## ordered Hf<sub>0.5</sub>Zr<sub>0.5</sub>O<sub>2</sub> in Pc, hydrogen interstitial next to a vacancy on the hafnium sublattice, an ordered alloy
PBE0 results
remark: the host may rearrange around v_Hf–H_i(+1); v_Hf(0) can rearrange into a lower defect; the host may rearrange around v_Hf(0); v_Hf can rearrange into a lower defect
association energy ((V<sub>Hf</sub>-H<sub>i</sub>)<sup>+1</sup> formed from V<sub>Hf</sub><sup>0</sup> + H<sub>i</sub><sup>+1</sup>, energy cost of separating the pair): 1.29 eV

## Cr<sub>2</sub>InGaO<sub>6</sub> in Pm
BEEF-vdW results
maximum atom-resolved spin moment: 2.885 μB

## BaZnGe in P6<sub>3</sub>/mmc, on the lattice of CaZnGe
HISS results
D(E) averaged from about 0.2 eV below to about 0.2 eV above E<sub>F</sub>: 0.043 states/eV per atom

## Cd2SnSiAs4 in I-4, (001) surface, ending in half a plane of As over CdSn, from the bulk band edges
HSE results
surface ionisation energy: 5.30 eV

## La<sub>3</sub>Rh<sub>7</sub>Sb<sub>4</sub> in C2/m
r²SCAN results
absorption cross section per unit volume of a small sphere in water from 400 to 700 nm: 17 μm²/μm³
absorption cross section per unit volume of a small sphere in water from 700 to 1350 nm: 5.4 μm²/μm³

## 4Hb-TaS<sub>2</sub> in P6<sub>3</sub>/mmc, niobium incorporated on the tantalum sublattice (site 1 of 2), 1 in 12
GGA-PBEsol results
remark: doubtful: it includes the strain energy of another functional's geometry
energy of substitution: -0.05 eV

## delafossite CuAlO2 in R-3m, +1.5% biaxial strain in the (10-10) plane
PET-OMat-S (machine-learned potential) results
frequency of the lowest Γ-point optical mode (negative values denote imaginary frequencies): 149.9 cm^-1
orientation-averaged phonon thermal conductivity at room temperature: 40.80 W m-1 K-1
κ<sub>ph</sub>(300 K) perpendicular to the c axis: 34.84 W m-1 K-1
c-axis component of the lattice thermal conductivity tensor at room temperature: 52.70 W m-1 K-1
average κ<sub>L</sub> at room temperature (isotopically pure): 41.23 W m-1 K-1
measured: unstrained CuAlO2 (delafossite, R-3m): thermal conductivity = 3.5 W/(m K) (298 K, bulk material), thermal conductivity = 3.5 W/(m K) (298 K)

## BiZrO4 in P-1
r2SCAN + spin-orbit coupling results
remark: The undoped crystal's own electrons and holes change the coefficient by 10 μV/K or more up to 10¹⁸ per cm³ at 900 K, and the second set's often at heavier doping and lower temperature too. Those values hang on the gap, and on giving electrons and holes the same relaxation time. r2SCAN usually makes a gap too narrow. HSE06 gives these bands a gap of 2.26 eV
intrinsic conductivity normalised by the scattering time τ along the axis of highest σ at 900 K: 0.0014 ×10¹⁸ per Ω m s
undoped electrical conductivity over relaxation time along the second principal axis at 900 K: 0.0011 ×10¹⁸ per Ω m s
lowest principal conductivity over scattering time at 900 K without doping: 0.00063 ×10¹⁸ per Ω m s